Calculated properties

1. AgAu14Bi [P4/mmm]: DFT (r2SCAN) resistivity times mean free path along worst axis 15.5 ×10⁻¹⁶ Ω m²
2. LaPtZn₃ [Cmcm]: DFT (r2SCAN) resistivity times mean free path along worst axis 41.8 ×10⁻¹⁶ Ω m²
3. Mg₁₃Ir₃ [R3̄c]: DFT (r2SCAN) resistivity times mean free path along worst axis 22.2 ×10⁻¹⁶ Ω m²
4. Cu₆Au₅Ga [Cmmm]: DFT (r2SCAN) resistivity times mean free path along worst axis 9.99 ×10⁻¹⁶ Ω m²
5. Au12In5Ga2 [C2/m]: DFT (r2SCAN) resistivity times mean free path along worst axis 22.3 ×10⁻¹⁶ Ω m²
6. YAuGa [P6₃/mmc]: DFT (r2SCAN) resistivity times mean free path along worst axis 20.1 ×10⁻¹⁶ Ω m²
7. NiPd₂Cu₃ [P4/mmm]: DFT (r2SCAN) resistivity times mean free path along worst axis 15.5 ×10⁻¹⁶ Ω m²
8. SrNiPdAs2 [I4/mmm]: DFT (r2SCAN) resistivity times mean free path along worst axis 58.2 ×10⁻¹⁶ Ω m²